Calculated properties

Cs2KInCl4 (Cm) by EV93 -> one-third of the trace of the high-frequency dielectric tensor 2.693, polarization-averaged long-wavelength refractive index 1.641
K2GeSe3 (P-1), nitrogen dopant on a selenium site (NSe), site multiplicity 2, Wyckoff letter i, coordinates 0.28, 0.96, 0.47 by r²SCAN+rVV10 with HSE06 band edges -> no. of unpaired e⁻ (charge 0) 1, no. of unpaired e⁻ (charge -1) 0.00
A-type Y2O3 (P-3m1), biaxially strained by +0.8% in the (0001) plane by mBEEF -> E_strain 1.655 meV atom⁻¹, half-trace of the in-plane stress tensor (compression negative) 2.382 GPa
SnAg2GeS4 (Pmn21), silver-site vacancy (VAg) by DD-RSH-CAM -> E(0/−1) - E_VBM 0.03 eV, E_CBM - E(0/−1) 2.31 eV
Pt2CuIn (P4/mmm) by PBEsol + SOC -> superconducting Tc (mu* = 0.10) 0.00 K, superconducting Tc (mu* = 0.16) 0.00 K
zircon-type VYO4, zirconium dopant on an yttrium site (Zr_{Y}) by r²SCAN with HSE06 band edges (remark: further charges may be stable) -> emission bandwidth at 300 K for hole capture by a center of charge 0 0.69 eV
Cs3VOF5 (I4mm) by r²SCAN+U -> magnetic moment at the V site 0.75 Bohr magnetons, magnetic moment at the O site -0.10 Bohr magnetons
a-Zr69Ti16Cu15 by DFT-r2SCAN (remark: a learned potential made the glass) -> mass density 6.461 g/cm3, average coordination number 12.153, average nearest-neighbor bond length 3.071 Å, formation energy per atom 0.072 eV atom⁻¹
NbLaMg2O6 (I4/m) by MACE-MPA-0 (machine-learned potential) -> lowest Γ-point phonon frequency excluding acoustic modes (imaginary reported as negative) -293.9 1/cm
Cu2O (Pn-3m), Na on Cu's site next to a vacancy of O by DFT-HSE06 (remark: shallow levels aren't counted) -> energetically favoured charge state throughout the gap 0 e
Na2CrTi2Se6 (P-1) by DFT-r2SCAN -> E_form -1.27 eV atom⁻¹
ZnTi (Fd-3m) by DFT-r2SCAN -> largest atomic magnetic moment 0.82 Bohr magnetons, net magnetization 0.41 T, unsigned degree of spin polarisation at EF 7 %, ferromagnetic stabilization energy relative to the lowest competing magnetic order 22 meV per magnetic atom
NpMgCsF6 (Imma) by r²SCAN+U -> E above hull 69 meV atom⁻¹, ρ 5.51 g/cm3
orthorhombic perovskite BaTiO3(010)/cubic ZrO2(110) by r²SCAN+rVV10 -> work of separation 1.84 J m-2, shortest nearest-neighbor distance across the interface 1.93 Å, dipole-induced potential shift at the interface 0.08 eV
Si3PON5 (P1) by DFT-r2SCAN -> percentage of the positive CTE contribution offset by negative-Grüneisen modes at 300 K (r2SCAN) 29 %
Al4Pt5AgLa2 (Cmmm) by rSCAN (remark: doubtful: it includes the strain energy of another functional's geometry) -> E_form -1.03 eV atom⁻¹
AlPt2Mg(110) slab (P4/mmm), 10.2 Å thin film by DFT-HSE06 (remark: doubtful: it includes the strain energy of another functional's geometry) -> E_surf 1.56 J m-2
AlZnRu4CrMo(112) slab (P4/mmm) by DFT-PBEsol -> work function φ 4.78 eV
CdMg3Te4 (P-4m2) by r²SCAN+rVV10 -> relative change in cell parameter a (%) for a relative volume change of 1% 0.33, relative change in cell parameter c (%) for a relative volume change of 1% 0.34
Sr2MnB2O6 (C2/m) by r²SCAN+U -> square root of the per-axis mean-square displacement (MSD) of Sr at 0 K 0.040 Å, square root of the per-axis mean-square displacement (MSD) of Mn at 0 K 0.043 Å, square root of the per-axis mean-square displacement (MSD) of B at 0 K 0.052 Å, square root of the per-axis mean-square displacement (MSD) of O at 0 K 0.059 Å
Ni2GeSe3 (Imm2) by DFT-r2SCAN -> principal EFG component Vzz at the Ni site 1.94 ×10²¹ V/m², EFG asymmetry (Ni) 0.18, abs(CQ) for Ni 7.61 MHz, Ni NQR frequency ν_NQR (highest line) 3.83 MHz, principal EFG component Vzz at the Ge site -3.20 ×10²¹ V/m², EFG asymmetry (Ge) 0.65
AgCa3Sr (P21/m) by DFT-r2SCAN -> volume per atom 39.5 A^3/atom
ZnCo3(110) slab (P4/mmm), 3.6 Å thin film by PBEsol+DMFT -> maximum PM-phase persistent d-shell moment 1.444 Bohr magnetons, max. instantaneous d moment 1.811 Bohr magnetons, ratio of the quasiparticle effective mass to the band mass 4.648
RbGeF5 (P4/mmm) by DFT-r2SCAN -> number of 4p electrons per rubidium atom in filled states 6.0, DOS-weighted average of E − E_VBM over occupied Rb 4p states -6.41 eV, number of 4s electrons per germanium atom in filled states 0.5, DOS-weighted average of E − E_VBM over occupied Ge 4s states -6.91 eV, number of 4p electrons per germanium atom in filled states 0.7, DOS-weighted average of E − E_VBM over occupied Ge 4p states -3.98 eV
RhZnSr2O6 (P21/c) by DFT-r2SCAN -> elastic shear modulus 51.9 GPa, Young's modulus of elasticity 139 GPa, Poisson's ratio ν 0.34, ρ 5.96 g/cm3, K 144 GPa, universal anisotropy index A^U 0.42
ReEuBa2O6 (Fm-3m) by DFT-r2SCAN -> ρ 7.66 g/cm3
HfTaNi4Si4 (Cmmm) by DFT-PBEsol -> E_form -0.70 eV atom⁻¹
EuKI3 (Cmcm) by r²SCAN+rVV10 -> electron effective mass along the a axis 0.32 m_e, b-axis electron effective mass 0.87 m_e, electron effective mass along the c axis 1.9 m_e
SnCuLa3Se7 (P63), antisite tin on the lanthanum sublattice (SnLa) by r²SCAN+rVV10 with HSE06 band edges -> no. of unpaired e⁻ (charge +1) 0.00, no. of unpaired e⁻ (charge 0) 1, no. of unpaired e⁻ (charge -1) 0.00
W4Ta (R-3m) by DFT (LDA) -> near-Fermi-level density of states (DOS, window half-width ≈ 0.2 eV) 0.396 states/eV per atom
SnCuPr (P63/mmc) by DFT-HSE06 (remark: 4f levels left out) -> calculated energy band gap 0.00 eV
Cd4Te3S (Pmm2) by r²SCAN+rVV10 and r²SCAN (remark: signs depend on the cell's orientation) -> piezoelectric coefficient e15 0.14 C/m², piezoelectric coefficient e24 -0.14 C/m², piezoelectric coefficient e31 0.12 C/m², piezoelectric coefficient e32 -0.13 C/m², piezoelectric coefficient e33 -0.02 C/m²